Q: What does r2SCAN+rVV10 shifted to the HSE06 gap give for Ni2Al2Se5 (space group P-3m1)?
A: The static refractive index n(0) is 2.85, the ε∞ is 8.15, the real refractive index (589 nm) is 3.44, the zero-frequency electronic birefringence Δn(0) is 0.023, the double refraction for 589 nm light is 0.290 and the direct absorption onset at α = 1 μm⁻¹ is 2.16 eV.

Task: estimate the r2SCAN+rVV10 shifted to the HSE06 gap result for C14H16N8O4Pt (space group P-1, #2).
Answer: static refractive index n(0) 1.84, ε∞ 3.40, real refractive index (589 nm) 1.91, zero-frequency electronic birefringence Δn(0) 0.250, double refraction for 589 nm light 0.300 and Abbe coefficient 18